r²SCAN predicts that In2RhYb (Cmcm) has a C44 of 38.2 GPa, a C55 of 66.4 GPa and a C66 of 28.9 GPa.
r²SCAN predicts that GaWRu2 (P4/mmm) has a C11 of 392 GPa, a C12 of 201 GPa, a C13 of 236 GPa, a C33 of 355 GPa, a C44 of 158 GPa and a C66 of 160 GPa.
r2SCAN+U predicts that manganese orthovanadate (Cmce) has a C44 of 46.4 GPa, a C55 of 56.7 GPa and a C66 of 46.4 GPa.
r²SCAN predicts that Rh9Nb2Ti (P4/mmm) has a C11 of 418 GPa, a C12 of 190 GPa, a C13 of 191 GPa, a C33 of 417 GPa, a C44 of 190 GPa and a C66 of 191 GPa.
r2SCAN+rVV10 predicts that SrSe3 (Pc) has a C11 of 57.6 GPa, a C12 of 24.0 GPa, a C13 of 23.1 GPa, a C22 of 46.4 GPa, a C23 of 24.4 GPa and a C33 of 62.8 GPa.
r²SCAN predicts that RbHfF5 (Cmce) has a C11 of 76.9 GPa, a C12 of 24.8 GPa, a C13 of 23.4 GPa, a C22 of 135 GPa, a C23 of 58.4 GPa and a C33 of 138 GPa.
r²SCAN gives Al2CS (I-42d) a C11 of 187 GPa, a C12 of 85.4 GPa, a C13 of 91.4 GPa, a C33 of 182 GPa, a C44 of 104 GPa and a C66 of 93.6 GPa.
r²SCAN predicts that In2AgLiS4 (I-4) has a C11 of 59.2 GPa, a C12 of 39.9 GPa, a C13 of 42.6 GPa, a C33 of 62.1 GPa, a C44 of 24.6 GPa and a C66 of 22.8 GPa.
r2SCAN+rVV10 predicts that Sn4AsTe2S (P2/m) has a C46 of 17.8 GPa.
r²SCAN predicts that URb2Si4O12 (P-1) has a C44 of 21.3 GPa, a C55 of 32.3 GPa, a C66 of 22.7 GPa, a C14 of 0.1 GPa, a C15 of -6.6 GPa and a C16 of -9.1 GPa.
r²SCAN predicts that Hg6Si2O7 (C2/m) has a C44 of 17.8 GPa, a C55 of 43.7 GPa, a C66 of 21.8 GPa, a C15 of 76.2 GPa, a C25 of 8.9 GPa and a C35 of 25.3 GPa.
r²SCAN predicts that BiAg5Ca6 (Immm) has a C11 of 70.8 GPa, a C12 of 30.7 GPa, a C13 of 23.0 GPa, a C22 of 67.5 GPa, a C23 of 25.2 GPa and a C33 of 68.7 GPa.
r²SCAN predicts that Gd2Si2O7 (P21/c) has a C46 of -32.3 GPa.
r²SCAN predicts that Zn2Ga3 (C2/m) (remark: elastically unstable) has a C46 of -8.5 GPa.
r2SCAN+U predicts that BaCr2(SeO3)4 (P-1) has a C45 of 5.5 GPa, a C46 of -1.8 GPa and a C56 of 7.7 GPa.
r2SCAN+U gives VScSbO6 (C2/c) a C46 of 12.3 GPa.
r²SCAN gives triclinic copper tungstate (P-1) a C11 of 191 GPa, a C12 of 108 GPa, a C13 of 106 GPa, a C22 of 290 GPa, a C23 of 113 GPa and a C33 of 196 GPa.
r2SCAN+rVV10 predicts that C6H6CoN8O4 (C2/c) has a C44 of 17.1 GPa, a C55 of 20.4 GPa, a C66 of 17.0 GPa, a C15 of 7.5 GPa, a C25 of 1.6 GPa and a C35 of -4.2 GPa.
r²SCAN predicts that AlNb4C2 (Cmcm) has a C11 of 346 GPa, a C12 of 166 GPa, a C13 of 145 GPa, a C22 of 303 GPa, a C23 of 159 GPa and a C33 of 344 GPa.
r²SCAN gives Y2Ni3AuSi4 (P-4m2) a C11 of 250 GPa, a C12 of 67.8 GPa, a C13 of 112 GPa, a C33 of 238 GPa, a C44 of 86.5 GPa and a C66 of 52.7 GPa.
r²SCAN predicts that NpCaSr2O6 (P2_1/c) has a C44 of 60.3 GPa, a C55 of 52.6 GPa, a C66 of 49.3 GPa, a C15 of -2.1 GPa, a C25 of -7.4 GPa and a C35 of 11.3 GPa.
r²SCAN gives Hf3CrSe6 (R-3) a C11 of 122 GPa, a C12 of 27.9 GPa, a C13 of 19.8 GPa, a C33 of 70.1 GPa, a C44 of 27.3 GPa and a C14 of -0.4 GPa.
r²SCAN predicts that InAu3Pd (Cmcm) has a C11 of 179 GPa, a C12 of 114 GPa, a C13 of 139 GPa, a C22 of 162 GPa, a C23 of 134 GPa and a C33 of 168 GPa.
r²SCAN gives CaZn2GaGe (Imm2) a C44 of 42.1 GPa, a C55 of 49.9 GPa and a C66 of 36.8 GPa.
r2SCAN+rVV10 gives Zr4MnTe8 (C2/m) a C46 of -7.3 GPa.
r²SCAN predicts that SrAl4O7 (Pmn21) has a C44 of 25.8 GPa, a C55 of 36.2 GPa and a C66 of 24.2 GPa.
r2SCAN+rVV10 predicts that NaCs2As (P6_3/mmc) has a C11 of 28.3 GPa, a C12 of 11.4 GPa, a C13 of 10.3 GPa, a C33 of 15.7 GPa and a C44 of 11.1 GPa.
r2SCAN+rVV10 and r2SCAN predicts that ZnSr2SbAs (Cmc2_1) has a C11 of 91.2 GPa, a C12 of 29.7 GPa, a C13 of 30.6 GPa, a C22 of 70.5 GPa, a C23 of 25.4 GPa and a C33 of 68.4 GPa.
r²SCAN gives AlZn5La6 (Cmmm) a C11 of 91.4 GPa, a C12 of 15.6 GPa, a C13 of 37.4 GPa, a C22 of 92.9 GPa, a C23 of 36.6 GPa and a C33 of 71.2 GPa.
r²SCAN predicts that TiGaSi (Cmcm) has a C44 of 86.9 GPa, a C55 of 137 GPa and a C66 of 102 GPa.
r²SCAN predicts that LiSbTeO6 (P-31c) has a C11 of 243 GPa, a C12 of 114 GPa, a C13 of 9.6 GPa, a C33 of 71.5 GPa, a C44 of 12.7 GPa and a C15 of -10.7 GPa.
r2SCAN+U gives TlFeS2O8 (R-3) a C11 of 90.8 GPa, a C12 of 9.2 GPa, a C13 of 20.1 GPa, a C33 of 30.0 GPa, a C44 of 22.9 GPa and a C14 of 9.6 GPa.